According to LDA, a neutral native lead interstitial in PbSn4Te5 [C2/m] (supercell size: 30 atoms, reference: pure elements) (remark: doubtful: it includes the strain energy of another functional's geometry) has a defect formation energy of 1.2 eV.
At the r2SCAN+rVV10 level, La3SbP2 [Immm] shows a real part of the dielectric constant at a wavelength of 633 nm of 8.3 and an imaginary part of the relative permittivity at 633 nm of 8.7.
At the r2SCAN+rVV10 level, non-crystalline Si0.59Ca0.41O1.216N0.249 (remark: a learned potential made the glass) shows a density of 2.823 g/cm3, a Young's modulus E of 83.2 GPa, a mean coordination of the cations of 4.88, a mean bond distance of 2.043 Å and an energy of formation from the elements of -2.83 eV atom⁻¹.
At the r²SCAN level, HfPd2Pt [I4/mmm] shows a Hf 5d PDOS at EF (states/eV/Hf atom) of 0.47, a Pd 4d PDOS at EF (states/eV/Pd atom) of 0.13 and a Pt 5d PDOS at EF (states/eV/Pt atom) of 0.23.
At the r2SCAN+rVV10 level, TaIr5 [Cmmm] shows a ΔHf of -0.5 eV atom⁻¹.
At the r2SCAN+U level, BiMo2F11 [Ibam] shows an abs(CQ) for Mo of 7.01 MHz and a highest-frequency Mo NQR line of 1.93 MHz.
According to PBEsol, HfSn2GeO8 [Cmm2] has an effective mass of electrons of 0.27 mₑ.
At the r²SCAN level, TlNpTaO6 [Imma] shows a ΔHf of -2.7 eV atom⁻¹.
At the r²SCAN level, La4FeSn [Immm] shows a resistivity × MFP, worst axis of 35.7 ×10⁻¹⁶ Ω m² and a degree of transport spin polarisation of 19 %.
At the GFN1-xTB (tight binding) level, AgCu2Cl4 [P-42m] (2 GPa) (remark: doubtful: the average over energy may be far from the value at the Fermi level itself, and can even change the other way) shows a density of states within about 0.2 eV of the Fermi energy of 2.119 states/eV per atom.
According to r2SCAN+rVV10, HgI2-type zinc dichloride has a one-dimensional r.m.s. amplitude of vibration of zinc atoms at 298 K of 0.148 Å and a one-dimensional r.m.s. amplitude of vibration of chlorine atoms at 298 K of 0.153 Å.
At the r2SCAN+rVV10 level, NaTlSrCl6 [P-31c] shows an abs(CQ) for Cl of 25.7 MHz and a highest-frequency Cl NQR line of 13.2 MHz.
According to HSE06, CeZrMoO6 [P42nm] has a computed band-gap energy of 1.5 eV.
According to r2SCAN shifted to the HSE06 gap, Na6Ca3P4S16 [R3m] has an energy at which direct absorption first reaches 1 per micrometre of 3.82 eV, a computed onset–gap separation (E_onset − E_gap) of 0.37 eV, an energy at which direct absorption first reaches 10 per micrometre of 4.75 eV, a direct contribution to the absorption coefficient at 589 nm of 0.00 per μm and an ideal solar cell efficiency η (thickness L = 0.5 μm, direct absorption) of 0.2 %.
At the r²SCAN level, ZnAl2SeS3 [P1] (remark: signs depend on the cell's orientation) shows a Pockels coefficient r32 of 0.08 pm/V, a Pockels coefficient r22 of 0.08 pm/V, a Pockels coefficient r62 of 0.06 pm/V, a Pockels coefficient r61 of 0.02 pm/V, a Pockels coefficient r12 of -0.01 pm/V and a Pockels coefficient r21 of -0.01 pm/V.
According to rev-vdW-DF2, C10H6Cl2AuI4N2 [P-1] (remark: doubtful: it includes the strain energy of another functional's geometry) has a ΔHf of 0.0 eV atom⁻¹.
According to PET-OMat-S (machine-learned potential), the (110) facet of HfS (hafnium monosulfide) [I41md] (film 3.6 angstroms in thickness) has a surface energy σ of 1.4 J m-2.
At the PET-MAD-S 1.6 (machine-learned potential) level, HfTiIn4Al6 [I-42m] shows a GH of 47.10 GPa, a Hill Young's modulus EH of 117.9 GPa, an elastic stiffness c11 of 145.4 GPa, an elastic stiffness c12 of 29.28 GPa, an elastic stiffness c13 of 48.94 GPa and an elastic stiffness c33 of 174.6 GPa.
According to r²SCAN, V4Si2CN [P-3m1] has a bare Drude plasma energy of 3.97 eV, a minimum unscreened plasma energy over polarizations of 2.63 eV, a lowest plasmon energy of 18.73 eV, a quasi-static Q_LSPR (−ε1/ε2) at 633 nm of 0.09, a solar absorptance αs (opaque) of 41 % and a luminous transmittance of a 10 nm thick film of 27 %.
At the r²SCAN level, Tl2Pt(CN)4 [P21/c] shows a B/G of 2.92, a longitudinal acoustic velocity of 2.27 km/s, a shear-wave speed cs of 1.10 km/s, a mean sound speed of 1.24 km/s, a TD of 137 K and a minimum lattice thermal conductivity κ_min of 0.34 W m-1 K-1.
At the r²SCAN level, MnCo5Ga6 [Immm] shows a gallium 4p occupation number per atom of 2.4 and an occupied Ga 4p band centre relative to EF of -4.62 eV.
At the r²SCAN level, Zn4TeSe2S [I-42m] shows a largest linear electro-optic coefficient of 2.88 pm/V, a largest EO figure of merit n³r of 48.7 pm/V and a highest n³r normalized by the relative permittivity in the field direction of 5.00 pm/V.
According to r²SCAN, ScTaFe2 [P4/mmm] has a R(450 nm) of 52 %, a R(550 nm) of 49 %, a R(633 nm) of 53 % and a R(650 nm) of 54 %.
According to HSE06 + SOC, ScSbTe3 [Pnma] has an intrinsic S at T = 600 K (DOS scattering model) of -221 μV K⁻¹ and an intrinsic S at T = 900 K (DOS scattering model) of -175 μV K⁻¹.